Simulation summary

formula	space group	functional	result
YLuN2	P-3m1	r²SCAN	unit cell volume 168.4 Å³; number of atoms in the cell 12
Sr₃Pt₂	R3̄, #148	r²SCAN	unit cell volume (hexagonal axes, 45 atoms) 1339 Å³
orthorhombic PdSn	-	rMS-RPBEl	unit cell volume (8 atoms) 154.5 Å³
Sc2IrO6	P42/mnm	r²SCAN	unit cell volume 210.1 Å³; number of formula units Z 2
K₂Li₄BiSb	Pmm2, #25	r²SCAN	unit cell volume 226.7 Å³; number of atoms in the cell 8
Cu₂Ag₄Au₂Al	Cm, #8	PBEsol	unit cell volume (Z = 2) 276.9 Å³
(B₃P₄H₁₆)(BF₄)	P1, #1	r2SCAN+rVV10	unit cell volume (28 atoms) 292.9 Å³
Cd₁₂Se₉TeS₂	Cm, #8	PBEsol	unit cell volume (Z = 2) 1370 Å³; volume per atom 28.54 Å³